DFT results

## CdHg4SeTe4 (space group R3m, rhombohedral), shear strain of +3.6% between the [11-20] and [0001] directions
Stillinger-Weber (force field) results
lowest zone-centre optic mode frequency (negative when imaginary): 23.14 cm^-1

## tin monosulfide (space group Cmcm, orthorhombic), electrons
HSE06 + spin-orbit coupling results
600 K Seebeck coefficient when doped to 1e+18 carriers per cubic centimeter: -546 uV/K
600 K Seebeck coefficient when doped to 1e+19 carriers per cubic centimeter: -349 uV/K
600 K Seebeck coefficient when doped to 1e+20 carriers per cubic centimeter: -165 uV/K
600 K Seebeck coefficient when doped to 1e+21 carriers per cubic centimeter: -62 uV/K

## C6H6As2Cl4N2 (space group P-1, triclinic)
r2SCAN+rVV10 results
CBM effective mass: 1.50 m_e

## TiK2TeS2 (space group Cmcm, orthorhombic)
r2SCAN+rVV10 results
E_form: -1.47 eV/atom

## ScCuAs2O7 (space group C2, monoclinic), (11-1) surface plane
DFT (r2SCAN) results
remark: may be polar
E_surf: 0.67 J/m^2

## Na3IrO4 (space group Cmmm), at 600 K
DFT (r2SCAN) results
size of cubic forces relative to harmonic forces in per cent for classical thermal motion: 28
Γ_4ph as a percentage of Γ_total for heat-carrying phonons: 30
percent of lattice heat conduction due to interband phonon tunneling: 9

## LiNa2B5P2O14 (space group P21/m, monoclinic)
r2SCAN + spin-orbit coupling results
valence-band spin splitting: 0.00 meV
valence-band spin-splitting coefficient α: 0.00 eV Å
spin splitting of the conduction band: 0.00 meV
SOC-induced spin-splitting parameter α (conduction band): 0.00 eV Å

## Zn2Sn2As3N (space group C2)
DFT (r2SCAN) results
λ at the reflectance dip: 440 nm
dip reflectivity R_dip: 34 %

## amorphous Si15.2Al10.8P7.8O66.2
r2SCAN+rVV10 results
remark: a learned potential made the glass
mass density ρm: 2.43 g/cm³

## YBiB2O6 (space group R-3, rhombohedral)
r2SCAN shifted to the HSE06 gap + spin-orbit coupling results
zero-frequency electronic refractive index: 1.96
high-frequency dielectric constant: 3.85
n(589 nm): 2.02
long-wavelength birefringence: 0.074
optical anisotropy Δn (589 nm): 0.082
Abbe no.: 25

## ZnCuNiMn (space group F-43m, cubic)
DFT (r2SCAN) results
volume-normalized absorption cross section of a small nanosphere in water (400–700 nm): 23 μm²/μm³
volume-normalized absorption cross section of a small nanosphere in water (700–1350 nm): 5.3 μm²/μm³

## SnGeSe2 (space group R3m, rhombohedral)
r2SCAN+rVV10 results
electric field gradient Vzz at Sn: -9.72 ×10²¹ V/m²
EFG asymmetry parameter η at the Sn site: 0.00
electric field gradient Vzz at Ge: -2.79 ×10²¹ V/m²
EFG asymmetry parameter η at the Ge site: 0.00
magnitude of the Ge quadrupole coupling constant: 13.2 MHz
Ge NQR frequency ν_NQR (highest line): 2.21 MHz

## HfCu2TeSe2 (space group C2/m, monoclinic)
DFT (r2SCAN) results
electric field gradient Vzz at Hf: -14.0 ×10²¹ V/m²
EFG asymmetry parameter η at the Hf site: 0.03
magnitude of the Hf quadrupole coupling constant: 1137 MHz
Hf NQR frequency ν_NQR (highest line): 244 MHz
electric field gradient Vzz at Te: 14.9 ×10²¹ V/m²
EFG asymmetry parameter η at the Te site: 0.54

## TiRb2Br2Cl4 (space group I4/mmm, tetragonal)
DFT-PBEsol results
bulk elastic modulus: 14 GPa

## Y4CoNi3Sn2 (space group Cm)
DFT-PBEsol results
volume: 19.5 Å3/atom

## RuMnAs6 (space group C2/m, monoclinic)
DFT (r2SCAN) results
saturation magnetisation μ_0M_s: 0.22 T
P(EF): -49 %

## Sc2RuAl (space group P4/mmm)
DFT (r2SCAN) results
interband part of Im ε(ω) at a photon energy of 3 eV: 18
interband part of Im ε(ω) at a photon energy of 5 eV: 8.8

## delafossite copper indium oxide (space group R-3m, rhombohedral), O 1s core level
hybrid DFT (HSE06) results
core-electron binding energy (CEBE) measured from the VB top: 528.56 eV

## TaNi2 (110) on top of rhombohedral Ga2O3 (0001)
r2SCAN+rVV10 results
remark: this method failed a lab check: work of separation
work of separation: 2.18 J/m^2

## Fe5CaAs3 (space group P21/m, monoclinic)
DFT (r2SCAN) results
Ca 3d projected DOS at the Fermi level (states/eV per Ca atom): 0.14
Fe 3d projected DOS at the Fermi level (states/eV per Fe atom): 0.53
As 4s projected DOS at the Fermi level (states/eV per As atom): 0.013
As 4p projected DOS at the Fermi level (states/eV per As atom): 0.17

## vertical In2Se3-up/MgPSe3 heterostructure of monolayers
HSE06 with r2SCAN's spin-orbit shift results
computed energy gap of MgPSe3: 3.04 eV
computed energy gap of In2Se3-up: 1.50 eV

## Au2TiZr5 (space group P-4m2, tetragonal)
DFT (r2SCAN) results
electric field gradient Vzz at Ti: 0.79 ×10²¹ V/m²
EFG asymmetry parameter η at the Ti site: 0.00
magnitude of the Ti quadrupole coupling constant: 4.70 MHz
Ti NQR frequency ν_NQR (highest line): 1.01 MHz

## cation-ordered rock-salt lithium orthoniobate, migration of the Li vacancy, ion charge: 1, path: the easiest
HSE06 on a learned potential's paths results
E_mig: 0.50 eV

## Ba2Sn (space group Pnma), holes
r2SCAN + spin-orbit coupling results
remark: The undoped crystal's own electrons and holes change the coefficient by 10 μV/K or more up to 10¹⁹ per cm³ at 600 K and up to 10²⁰ at 900 K, and the second set's often at heavier doping and lower temperature too. Those values, of which some even have their sign reversed, hang on the gap, and on giving electrons and holes the same relaxation time. r2SCAN usually makes a gap too narrow. HSE06 gives these bands a gap of 0.38 eV
900 K Seebeck coefficient when doped to 1e+18 carriers per cubic centimeter: -66 uV/K
900 K Seebeck coefficient when doped to 1e+20 carriers per cubic centimeter: 207 uV/K
900 K Seebeck coefficient when doped to 1e+21 carriers per cubic centimeter: 109 uV/K

## UMgSr2S5 (space group Cmc21, orthorhombic)
DFT (r2SCAN) results
me* along a: 3.2 m_e
electron effective mass along the c axis: 27 m_e

## Ni3Na2Se4 (space group Fmmm, orthorhombic)
DFT (r2SCAN) results
density of states effective mass for electrons: 0.97 m_e
300 K effective density of conduction-band states NC: 2.4e+19 cm^-3
gap to the next-higher conduction band: 1.20 eV
effective mass of holes: 1.3 m_e
density of states effective mass of holes: 2.2 m_e
effective density of states in the valence band at 300 K: 8e+19 cm^-3

## palladium
WC results
DOS near EF (about ±0.2 eV): 2.224 states/eV per atom
average Fermi velocity: 2.932 10⁵ m/s
E − E_bcc: -50.88 meV atom⁻¹

## zirconium dialuminide (space group Cmmm, orthorhombic), (311) surface plane
DFT (r2SCAN) results
vacuum work function: 4.32 eV

## SnFeZnF6 (space group C2, monoclinic)
r2SCAN+U results
saturation magnetisation μ_0M_s: 0.36 T

## SnNi2Y2 (space group Immm, orthorhombic)
DFT-PBEsol results
DOS near EF (about ±0.2 eV): 0.739 states/eV per atom

## Sn4Ni15Hf (space group P4/mmm, tetragonal)
DFT (r2SCAN) results
electron occupation of the 5d subshell per hafnium atom: 3.3
occupied Hf 5d band centre relative to EF: -3.07 eV
electron occupation of the 3d subshell per nickel atom: 8.9
occupied Ni 3d band centre relative to EF: -1.76 eV
electron occupation of the 5s subshell per tin atom: 1.5
occupied Sn 5s band centre relative to EF: -8.52 eV

## Zn2SnGeN4 (space group I-4), -1% uniaxial strain along [001]
DFT (r2SCAN) results
computed band-gap energy: 1.15 eV